Simulation summary

We ran r²SCAN on the Ag(3d) photoemission peak of CuAl2-type AgIn2 (reference: silver, in space group 225) and found that its Fermi-referenced EB is 368.94 eV, its XPS binding energy shift is 0.64 eV, its initial-state contribution to the binding energy shift is 0.65 eV and its core-level shift due to final-state effects is -0.01 eV.
We ran r²SCAN on the Co(2p) photoemission peak of CoPd2Te2 (Ibam) (reference: CoTe2, in space group 164) and found that its Fermi-referenced EB is 778.05 eV, its XPS binding energy shift is -0.01 eV, its initial-state contribution to the binding energy shift is 0.22 eV and its core-level shift due to final-state effects is -0.22 eV.
We ran r²SCAN on the Mo(3d) photoemission peak of A15 Mo3Al (reference: molybdenum, in space group 229) and found that its Fermi-referenced EB is 227.49 eV, its XPS binding energy shift is -0.41 eV, its initial-state contribution to the binding energy shift is -0.34 eV and its core-level shift due to final-state effects is -0.07 eV.
We ran r²SCAN on the Zr(3d) photoemission peak of Zr3Rh7Si4 (C2/m) (reference: zirconium, in space group 194) and found that its Fermi-referenced EB is 179.57 eV, its XPS binding energy shift is 0.77 eV, its initial-state contribution to the binding energy shift is 0.67 eV and its core-level shift due to final-state effects is 0.10 eV.